DFT results

Calculations on the (101) surface plane of Zr4Sn2CN (Pmma) with DFT (r2SCAN) yield a surface energy γ of 1.58 J m-2.

Calculations on the (110) surface plane of Rh3Cu7 (C2/m) (d_slab = 10.5 Å) with DFT (PBEsol) yield a surface energy γ of 2.17 J m-2.

Calculations on the (100) surface plane of B2NP (Pmn2_1) (d_slab = 7.2 Å) with hybrid DFT (HSE06) yield a surface energy γ of 0.19 J m-2.

Calculations on the (001) surface plane of Ca2Cu2Ga (Immm) (Ca termination above Cu2Ga) with DFT (r2SCAN) yield a surface energy γ of 0.75 J m-2.

Calculations on the (01-11) surface plane of Cu2Zn (P-3m1) with DFT (r2SCAN) yield a surface energy γ of 1.24 J m-2.

Calculations on the (001) surface plane of InIr3Te2S3 (P2_12_12_1) with r2SCAN+rVV10 (remark: may be polar) yield a surface energy γ of 1.17 J m-2.

Calculations on the (100) surface of DyMg (Pm-3m) with DFT (r2SCAN) yield a surface energy γ of 1.03 J m-2.

Calculations on the (001) surface plane of Cu2Sc3S3 (I4/mmm) with DFT (r2SCAN) yield a surface energy γ of 0.41 J m-2.

Calculations on the (001) surface plane of KTlO (C2/m) (Tl termination above O) with DFT (r2SCAN) yield a surface energy γ of 0.36 J m-2.

With DFT (r2SCAN), we obtain for the (001) surface of Ca3TeO6 (P21/c) a surface energy γ of 1.28 J m-2.

Calculations on the (010) surface of CuNiSbS3 (P212121) (7.4 Å film) with DFT (r2SCAN) yield a surface energy γ of 0.64 J m-2.

With r2SCAN+U, we obtain for the (11-22) surface plane of Mg2MnF6 (P-31m) a surface energy γ of 0.72 J m-2.